Calculated properties

We ran r2SCAN on AmSb5O12 in R-3m and found that its E_VBM − E_VBM(opposite spin) is 1.42 eV and its absolute difference between majority- and minority-spin CBM energies is 1.85 eV. When barium tungstate (BaWO4) in I41/amd is calculated with r2SCAN, the total (electronic + ionic) dielectric constant is 6.7. When BaWO4 (I41/a) is measured, the static permittivity is 8 (ceramic, microwave frequency). We ran r2SCAN on the palladium aluminum antimonide Pd12AlSb3 in P4/mmm and found that its absorptive part of the interband relative permittivity at 0.5 eV is 38, its absorptive part of the interband relative permittivity at 0.75 eV is 31, its absorptive part of the interband relative permittivity at 1 eV is 39, its absorptive part of the interband relative permittivity at 1.25 eV is 37, its absorptive part of the interband relative permittivity at 1.5 eV is 40 and its absorptive part of the interband relative permittivity at 2 eV is 33. When Sb4Se3S3 in Pmc21 is calculated with r²SCAN + spin-orbit coupling (remark: The undoped crystal's own electrons and holes change the coefficient by 10 μV/K or more up to 10¹⁸ per cm³ at 900 K, and the second set's often at heavier doping and lower temperature too. Those values hang on the gap, and on giving electrons and holes the same relaxation time. r2SCAN usually makes a gap too narrow. HSE06 gives these bands a gap of 1.40 eV), the Seebeck coefficient at zero doping and T = 600 K is -536 μV K⁻¹ and the Seebeck coefficient at zero doping and T = 900 K is -376 μV K⁻¹. We ran r²SCAN+rVV10 with HSE06 band edges on GaSb (110)/CuAlTe2 (110), fit 4 (remark: this method missed its lab check) and found that its VBO (GaSb relative to CuAlTe2) is 0.72 eV and its CBO (GaSb relative to CuAlTe2) is -0.77 eV. We ran r²SCAN with HSE06 band edges on Al on Mg's site in SrMgF4 in Cmc21 and found that its unpaired-electron count n_unp at a net charge of +1 is 0.00, its unpaired-electron count n_unp at a net charge of 0 is 1 and its unpaired-electron count n_unp at a net charge of -1 is 0.00. When alpha-dysprosium(III) sulfide is calculated with r²SCAN shifted to the HSE06 gap, the RI (long-wavelength limit) is 2.66, the high-frequency dielectric constant is 7.08, the RI at 589 nm is 2.95, the optical birefringence (λ → ∞) is 0.060, the birefringence at 589 nm is 0.117 and the E_onset (direct absorption, α = 1/μm) is 2.05 eV. In the lab, Dy2S3 (γ, Th3P4-defect structure, I-43d) shows an electronic permittivity of 7.8. When NbNi intermetallic in P4/nmm is calculated with PET-OMat-S (machine-learned potential), the shear modulus (VRH average) is 45.60 GPa, the modulus of elasticity (Hill average) is 126.2 GPa, the elastic stiffness c11 is 221.4 GPa, the elastic stiffness c12 is 200.1 GPa, the elastic stiffness c13 is 129.6 GPa and the elastic stiffness c33 is 265.4 GPa. Experimentally, NbNi (amorphous) has a Young's modulus of 132 GPa (298 K).